DFT results

CsDyCdSe3 (Cmcm) by r2SCAN and r2SCAN+rVV10 => highest polar longitudinal frequency 222 cm-1
PtS (P42/m), neutral Pt vacancy defect (VPt), in the platinum-rich limit, 2e position at fractional coordinates 0, 0, 0.25 by DFT (r2SCAN) => unrelaxed formation energy 2.40 eV, change of net moment 0.0 μB
ScTi2Pd8 (C2/m) by DFT (r2SCAN) => field gradient Vzz (Sc) -1.19 ×10²¹ V/m², field gradient's asymmetry (Sc) 0.86, quadrupole coupling size (Sc) 6.33 MHz, highest NQR line (Sc) 1.25 MHz, field gradient Vzz (Ti) 0.60 ×10²¹ V/m², field gradient's asymmetry (Ti) 0.95
CaNbF6 (P-1) by hybrid DFT (HSE06) => electronic permittivity 1.92, refractive index 1.39, birefringence 0.008, reflectance below the gap 0.026, electronic polarisability 8.45 Å³ per formula unit
amorphous HfSiO4, Sb on Si's site, mean over sites by hybrid DFT (HSE06) (remark: this method failed its lab check; a learned potential made the glass) => effective correlation energy U (charge 0) -0.73 eV
Ba5Pt2O9 (P321), N on O's site, site 3f at 0.15 0 0.5, in the growth that favours it most by r2SCAN with HSE06 band edges => formation energy with Fermi level in mid gap 3.06 eV
PbZrO3 (P21/c) by DFT (r2SCAN) => hole mass (at 19° from the normal to the bc plane) 2.1 m_e, hole mass (at 19° from c) 3.1 m_e, hole mass (along b) 6.1 m_e
P42/mnm TaO2(100) on I4/mcm Ta2B(101) by r2SCAN+rVV10 => work of separation 2.63 J/m², shortest distance across 1.96 Å, contact potential 0.979 eV
Ir2InB2 (Fddd) by DFT (r2SCAN) => reflectance (450 nm) 41 %, reflectance (550 nm) 39 %, reflectance (633 nm) 40 %, reflectance (650 nm) 40 %
Rb2TcI2Cl4 (I4/mmm) by r2SCAN+rVV10 => nearest neighbours (Tc–Cl) 2.36 Å, nearest neighbours (Tc–I) 2.74 Å, nearest neighbours (Rb–Cl) 3.67 Å
BaSr15 (0 0 1) surface (P4/mmm), BaSr termination above 2 Sr by DFT (r2SCAN) => work function 2.54 eV
Ca2Cu(PO4)2 (C2/m) by r2SCAN+U => magnetic moment 0.00 μB/atom